Q: What does DFT-r2SCAN give for Cu2InSe2S [Cc]?
A: The rigidity modulus is 21.9 GPa, the Young's modulus (Y) is 59.4 GPa, the negative ratio of transverse to axial strain is 0.36, the calculated density is 5.47 g/cm3, the K is 69.5 GPa and the Ranganathan–Ostoja-Starzewski anisotropy index is 1.1.

Task: estimate the DFT-r2SCAN result for intermetallic La3Cu2In3 [No. 12].
Answer: rigidity modulus 20.6 GPa, Young's modulus (Y) 54.7 GPa, negative ratio of transverse to axial strain 0.33, calculated density 7.11 g/cm3, K 49.5 GPa and Ranganathan–Ostoja-Starzewski anisotropy index 2.5

Task: estimate the DFT-r2SCAN result for Zr3Pd3Sb4 [I-43d].
Answer: rigidity modulus 49 GPa and Young's modulus (Y) 129 GPa

Task: estimate the DFT-r2SCAN result for barium holmium copper oxide (BaHo2CuO5) [No. 62].
Answer: rigidity modulus 74.7 GPa, Young's modulus (Y) 190 GPa, negative ratio of transverse to axial strain 0.27, calculated density 8.37 g/cm3, K 137 GPa and Ranganathan–Ostoja-Starzewski anisotropy index 0.36

Q: What does DFT-r2SCAN give for Pd6ScO8 [Fm-3m]?
A: The rigidity modulus is 32.7 GPa, the Young's modulus (Y) is 92.0 GPa, the negative ratio of transverse to axial strain is 0.41, the calculated density is 6.34 g/cm3, the K is 163 GPa and the Ranganathan–Ostoja-Starzewski anisotropy index is 0.02.

Q: What does DFT-r2SCAN give for intermetallic Ba2Zn3AlSn4 [No. 115]?
A: The rigidity modulus is 29.1 GPa, the Young's modulus (Y) is 73.2 GPa, the negative ratio of transverse to axial strain is 0.26, the calculated density is 6.21 g/cm3, the K is 50.3 GPa and the Ranganathan–Ostoja-Starzewski anisotropy index is 0.91.

Task: estimate the DFT-r2SCAN result for CuGa3P2Se2 [No. 115].
Answer: rigidity modulus 42 GPa and Young's modulus (Y) 108 GPa

Task: estimate the DFT-r2SCAN result for SnGeSiO6 [No. 149].
Answer: rigidity modulus 144 GPa and Young's modulus (Y) 363 GPa